Computed values

CaLa5 (C2/m) by r2SCAN -> energy of formation 0.01 eV per atom
HfTa3Cr8 (P-4m2) by HSE06 -> energy of formation 0.61 eV per atom
SrFe(SeO4)2 (P-1) by r²SCAN+U -> energy of formation -1.48 eV per atom
Ti4AuGaC2 (P-6m2) by r²SCAN+SOC (remark: doubtful: it includes the strain energy of another functional's geometry) -> energy of formation -0.83 eV per atom
NaAlSe2 (R-3m) by PBEsol+D3 -> energy of formation -1.14 eV per atom
Cd2Hg2S3Te (Pc) by r2SCAN -> energy of formation -0.47 eV per atom
ordered HgSe0.25Te0.75 (I-42m) by PBEsol -> energy of formation -0.16 eV per atom
ZrW2MoSi4 (C2/m) by LDA (remark: doubtful: it includes the strain energy of another functional's geometry) -> energy of formation -0.09 eV per atom
Rb2WBr2F4 (I4/mmm) by r²SCAN+U+rVV10 -> energy of formation -2.41 eV per atom
MoAg (R-3m) by r2SCAN -> energy of formation 0.56 eV per atom
Pd3AuBi2Sb6 (R-3) by r2SCAN -> energy of formation -0.23 eV per atom
In5AlP4Sb2 (Pmm2) by r2SCAN -> energy of formation -0.31 eV per atom
ScFe3Si2 (P6/mmm) by r2SCAN -> energy of formation -0.47 eV per atom
C12H8AgN5O3 (C2) by vdW-DF (remark: doubtful: it includes the strain energy of another functional's geometry) -> energy of formation 0.00 eV per atom
In2AlBAs4 (Amm2) by PET-MAD-S 1.6 (machine-learned potential) -> energy of formation -0.17 eV per atom
HfTi2Sn3B2O9N2 (P312) by r2SCAN -> energy of formation -2.33 eV per atom
ZrHfPd2Si4 (Pm) by PET-OMAD-S (machine-learned potential) -> energy of formation -0.58 eV per atom
YRu2AlSi (I4mm) by MACE-MPA-0 (machine-learned potential) -> energy of formation -0.72 eV per atom
lanthanum selenite (Cc) by r2SCAN -> energy of formation -2.04 eV per atom [experiment: La2(SeO3)3 (Pnma): formation enthalpy -2852.2 kJ/mol (298.15 K, solution calorimetry)]
Zr2N (P42/mnm) by r2SCAN -> energy of formation -1.38 eV per atom
Nb3Tc (Fm-3m) by r2SCAN -> energy of formation -0.21 eV per atom
Li3Ni4SbO8 (C2/m) by r²SCAN+U -> energy of formation -1.65 eV per atom
ZrMo2O7 (P-1) by r²SCAN+rVV10 -> energy of formation -2.59 eV per atom
Y2CoIrZn (Imm2) by r2SCAN -> energy of formation -0.53 eV per atom
SrSWO6 (P3) by r2SCAN -> energy of formation -2.23 eV per atom
K2Ag2TiS4 (C222) by r²SCAN+rVV10 -> energy of formation -1.13 eV per atom
Ba2CuInS4 (I-4) by HSE06 -> energy of formation -1.39 eV per atom
BaLaCuSe3 (Cmcm) by r²SCAN+rVV10 -> energy of formation -1.87 eV per atom
Na2BCl5 (Cm) by r²SCAN+rVV10 -> energy of formation -1.57 eV per atom
Lu11Y5O24 (P1) by r2SCAN -> energy of formation -3.86 eV per atom
KAlS2 (C2/c) by LDA (remark: doubtful: it includes the strain energy of another functional's geometry) -> energy of formation -1.41 eV per atom
Ba4In3Ga3Si2 (Imm2) by vdW-DF2 -> energy of formation -0.41 eV per atom